Simulation summary

At the r2SCAN meta-GGA level, O5TaV (Pnma) shows a magnetic moment of 0.00 μB/formula unit.
According to r2SCAN meta-GGA, Hf3Mg2N2 (R-3m) has a magnetic moment per formula unit of 0.00 μB.